DFT results

HfZrAu4 in P4/mmm, (110) surface, ending in HfZrAu4 over HfZrAu4 | r2SCAN meta-GGA | outward relaxation of surface Zr atoms relative to the slab center: 0.02 Å | outward relaxation of surface Au atoms relative to the slab center: 0.01 Å | outward relaxation of surface Hf atoms relative to the slab center: -0.06 Å
stannite CuZn2GaSe4 in I-42m | MVS | computed direct gap E_g,dir: 1.827 eV
BaSnTe2 in R-3m | evGW0@r2SCAN | computed E_g: 1.86 eV
B1 Ge2 Ru2 Sr1 in #123, potassium dopant on a strontium site, sublattice concentration 1/4 | optB88-vdW | N(E) within ~0.4 eV of E_F: 0.351 states/eV per atom